Calculated properties

Task: estimate the r2SCAN meta-GGA result for intermetallic LiMgAg4 (C2/m).
Answer: total spin moment 0.00 μB/formula unit

Q: What does WC give for the cobalt palladium boride CoPdB (Fmmm) (remark: another spin order may be lower)?
A: The M_tot is 0.90 μB per formula unit.

Q: What does r2SCAN meta-GGA give for the cesium sodium manganese telluride CsNaMnTe2 (I-4m2) (remark: another spin order may be lower)?
A: The total spin moment is 5.0 μB/formula unit.

Task: estimate the DFT (PBEsol) result for Co3Cu2 (P3m1) (remark: another spin order may be lower).
Answer: total spin moment 4.79 μB/formula unit

Q: What does r2SCAN meta-GGA give for Tl3BO3 (P6_3/m)?
A: The total magnetic moment is 0.00 μB per formula unit.

Task: estimate the r2SCAN meta-GGA result for intermetallic YNiAl3 (Pnma).
Answer: net moment m per formula unit 0.00 μ_B

Task: estimate the DFT (PBEsol) result for intermetallic Co4PtNi2 (Cm) (remark: another spin order may be lower).
Answer: magnetic moment 8.27 μB per formula unit

Q: What does DFT (PBEsol) give for the neodymium platinum silicide NdPt2Si2 (I4/mmm) (remark: another spin order may be lower)?
A: The total spin moment is 3.39 μB/formula unit.

Q: What does r2SCAN+rVV10 give for the lanthanum bismuth oxide LaBi5O9 (Cm)?
A: The total spin moment is 0.00 μB/formula unit.

Q: What does v2-sregTM give for TaMn3Pd12 (P4/mmm)?
A: The net moment is 13.83 μB/formula unit.

Task: estimate the r2SCAN+rVV10 result for the cesium rubidium oxide CsRbO6 (I4/mcm) (remark: the magnetic order is undecided).
Answer: total spin moment 1.00 μB per formula unit

Task: estimate the r2SCAN meta-GGA result for LiReSbBi (I4/mmm) (remark: another spin order may be lower).
Answer: total spin moment 0.51 μB per formula unit

Q: What does r2SCAN+rVV10 give for La4P2Te (R-3m)?
A: The magnetic moment is 2.26 μB per formula unit.

Q: What does r2SCAN+U give for Mg2GeO4 (P4122)?
A: The magnetic moment is 0.00 μB/formula unit.

Task: estimate the r2SCAN meta-GGA result for A-site-ordered perovskite SrCu3Fe4O12.
Answer: M_tot 13.04 μB per formula unit

Task: estimate the r2SCAN meta-GGA result for LiOsPt2 (P-6m2).
Answer: total spin moment per formula unit 0.00 μB